DFT results

Calculations on AgBS2 (C2/c) with r²SCAN+rVV10 yield a computed least direct gap slope with log volume of 2.15 eV and a hydrostatic bulk modulus of 18.1 GPa. Calculations on Sm3RuO7 (Amm2) with r2SCAN (remark: 4f levels left out; 4f moments left out) yield a computed least direct gap slope with log volume of -0.14 eV, a log moment slope with log volume of 0.06 and a hydrostatic bulk modulus of 110 GPa. With r2SCAN, we obtain for CuIrS2 (C2/m) a computed least direct gap slope with log volume of 0.46 eV and a hydrostatic bulk modulus of 116 GPa. Calculations on Hg2GeO4 (Fddd) with r2SCAN yield a computed least direct gap slope with log volume of 1.92 eV. With r²SCAN+rVV10, we obtain for P4O6S4 (I-4c2) a computed least direct gap slope with log volume of 3.24 eV and a hydrostatic bulk modulus of 10.0 GPa. With r²SCAN+rVV10, we obtain for zinc carbazate (Pc) a computed least direct gap slope with log volume of -1.01 eV and a hydrostatic bulk modulus of 25.2 GPa. Calculations on LaThN2I (P21/m) with r²SCAN+rVV10 yield a computed least direct gap slope with log volume of 3.26 eV and a hydrostatic bulk modulus of 48.7 GPa. With r2SCAN, we obtain for GdBiO4 (P21/c) a computed least direct gap slope with log volume of -1.67 eV, a log moment slope with log volume of 0.02 and a hydrostatic bulk modulus of 125 GPa. With r²SCAN+rVV10, we obtain for PbBrCl (Pnma) a computed least direct gap slope with log volume of -0.85 eV and a hydrostatic bulk modulus of 35.7 GPa. Calculations on Ba2CaSb2 (P21/c) with r²SCAN+rVV10 yield a computed least direct gap slope with log volume of 1.15 eV and a hydrostatic bulk modulus of 28.5 GPa.